At the r²SCAN+rVV10 level, Cr$_2$NaO$_4$ [P2$_1$/m, monoclinic] shows a bulk elastic modulus of 97 GPa. At the r²SCAN level, Ba$_3$H$_2$Sn [Cmcm, orthorhombic] shows a ρ of 4.48 g cm⁻³, an E$_{compound}$ − E$_{competing}$ phases of 37 meV/atom and an atomisation energy per atom of 3.01 eV atom⁻¹. At the PBEsol level, C15 CaNi$_2$ (lattice fixed to that of YNi$_2$) shows an electronic density of states near the Fermi level (within about 0.2 eV) of 0.899 states/eV per atom, a maximum site-projected spin moment of 0.000 μ_B, an orientationally averaged unscreened plasma frequency of 3.217 eV and a direction-averaged ρλ of 11.75 10⁻¹⁶ Ω m². According to PBE, for the best-conducting or the mean polarisation, MgMoPt [F-43m] (wavelength: 633, thickness: 10) has a lowest plasmon energy (best-conducting or mean polarization) of 14.11 eV. At the PET-OMat-S (machine-learned potential) level, CMo$_2$N$_2$Zr [P3m1, trigonal] shows a polycrystalline shear modulus in the Voigt-Reuss-Hill approximation of 75.89 GPa, an E$_{VRH}$ of 208.5 GPa, an elastic stiffness coefficient c$_{11}$ of 444.1 GPa, an elastic stiffness coefficient c$_{12}$ of 183.1 GPa, an elastic stiffness coefficient c$_{13}$ of 215.0 GPa and an elastic stiffness coefficient c$_{33}$ of 370.2 GPa. According to r²SCAN, BMoW [P3m1, trigonal] (lattice fixed to that of WMoC) has a resistivity ρ at 300 K of 10.7 uOhm cm. According to r²SCAN+D3, CaF$_2$·6H$_2$O [C2, monoclinic] has an enthalpy of formation of -1.49 eV atom⁻¹. At the PBEsol level, AgCuI$_2$ [P$\bar{4}$m2, tetragonal] (remark: doubtful) shows a static relative permittivity of 7.7. At the EAM (force field) level, L11 PtCu [R-3m] (+4.5% uniaxial strain along [0001]) shows a volume per atom of 13.1 Å³/atom. According to PBE, GaAl3N4 [I-42m] (-4.5% biaxial strain in the (100) plane) (remark: doubtful) has a reciprocal of the direction-averaged inverse hole effective mass of 0.637 m_0. According to r²SCAN, H$_2$MnPd [P4/mmm, tetragonal] has an enthalpy of formation of -0.08 eV atom⁻¹. At the r²SCAN+D4 level, F$_4$SeW [I4mm, tetragonal] shows a ρ of 4.76 g cm⁻³ and an E$_{compound}$ − E$_{competing}$ phases of 102 meV/atom. At the r²SCAN+rVV10 level, HgAl2Te4 [I-42m] shows a ρ of 5.70 g cm⁻³, an E$_{compound}$ − E$_{competing}$ phases of 12 meV/atom and an atomisation energy per atom of 3.05 eV atom⁻¹. When HgAl2Te4 (phase not stated) is measured, the density is 5.81 g/cm³ (defect chalcopyrite structure uncertain). At the r²SCAN level, AsNaS$_2$ [C2/c, monoclinic] shows a magnetic moment of 0.00 μB per atom. At the PBEsol level, rutile F$_2$Zn (under an applied pressure of 12 GPa) shows a volumetric strain of -8.349 %. At the PBEsol level, S incorporated on the P sublattice in TaNbMoP3 [No. 146] (1 in 12) shows an electronic density of states near the Fermi level (within about 0.4 eV) of 0.414 states/eV per atom.